First-principles data

We ran r2SCAN on ZrCoGe₃ (Pbcm, #57) (remark: the magnetic order is undecided) and found that its magnetic moment is 0.00 μB per formula unit. We ran r2SCAN on CoNi₂ (Cmcm, #63) and found that its magnetic moment is 3.35 μB per formula unit.